Simulation summary

| Crystal | Space group | System | Method | Result |
|---|---|---|---|---|
| YVO4 | I4_1/amd, No. 141 | H_i | DD-RSH-CAM | zero phonon line (hole capture at charge 0) 3.23 eV; relaxation energy (hole capture at charge 0) 1.32 eV; mean phonon energy (hole capture at charge 0) 92 meV |
| Ta3N5 | Cmcm | Ta vacancy, site 4c at 0 0.2 0.25 | r2SCAN with HSE06 band edges | zero phonon line (hole capture at charge 0) 1.39 eV; relaxation energy (hole capture at charge 0) 0.47 eV; mean phonon energy (hole capture at charge 0) 121 meV; classical barrier to nonradiative capture (hole capture at charge 0) 0.44 eV; emission peak if radiative (hole capture at charge 0) 0.91 eV; emission width at 300 K (hole capture at charge 0) 0.57 eV |